At the r2SCAN+rVV10 level, RbK2CoV2O8 (C2/m) (remark: the magnetic order is undecided) shows a net magnetic moment of 4.00 μB per formula unit.
According to r2SCAN, La2Ni2InH5 (P4/mbm) has a total spin moment of 0.00 μB per formula unit.
According to r2SCAN, CeCuHf2N4 (Cmcm) (remark: another spin order may be lower) has a magnetic moment per formula unit of 0.67 μB.
At the sX-LDA level, BaCoO2H (P4/mmm) (remark: another spin order may be lower) shows a net moment per formula unit of 2.0 μB.
At the r2SCAN level, CsTlIn2Te4 (I422) shows a total spin moment of 0.00 μB per formula unit.
According to r2SCAN, Sr3Sn5 (Cmcm) has a magnetic moment of 0.00 μB per formula unit.
According to r2SCAN, Fe3Ni6Zn (P21/m) has a net moment per formula unit of 12.37 μB.
According to r2SCAN, TlSnF6 (R-3) has a total spin moment of 0.00 μB/formula unit.
At the r2SCAN level, MnGa2 (P-1) shows a total magnetic moment per formula unit of 0.00 μB.
At the HSE06 level, GeSiO4 (I-4) shows a total magnetic moment of 0.00 μB/formula unit.
At the r2SCAN+U level, BaCo(CO3)2 (P-1) shows a total magnetic moment per formula unit of 0.00 μB.
According to r2SCAN+rVV10, Li2Ca3Sb4 (P21/c) has a magnetic moment of 0.00 μB/formula unit.
According to r2SCAN, NaCaGdF6 (P3) (remark: the magnetic order is undecided) has a net magnetic moment of 0.00 μB per formula unit.
According to r2SCAN+rVV10, Bi4Se3S3 (R3m) has a net magnetic moment of 0.00 μB per formula unit.
At the r2SCAN level, Pb4TiO6 (Cc) shows a magnetic moment of 0.00 μB/formula unit.
At the r2SCAN+rVV10 level, TlAs4O6I (P6/mmm) shows a net magnetic moment per f.u. of 0.00 μ_B.
At the r2SCAN level, Mn4Ni4As3P (P-43m) shows a net magnetic moment of 16.04 μB/formula unit.
At the r2SCAN+U level, Fe7Ti3O15 (Cc) shows a magnetic moment of 0.00 μB per formula unit.
At the r2SCAN level, ZrSi2N4 (Cmce) shows a net moment per formula unit of 0.00 μB.
According to HSE06, CaHfO3 (R3c) has a total spin moment of 0.00 μB per formula unit.
At the r2SCAN level, Ba(IO3)2·H2O (P-1) shows a total spin moment of 0.00 μB/formula unit.
At the r2SCAN level, Rb2HgPtF6 (Fm-3m) shows a magnetic moment of 0.00 μB/formula unit.
At the r2SCAN level, HfPd5Tl2 (I4/mmm) shows a net moment per formula unit of 0.00 μB.
According to HSE06, Pb3ZnO4 (P213) has a magnetic moment of 0.00 μB per formula unit.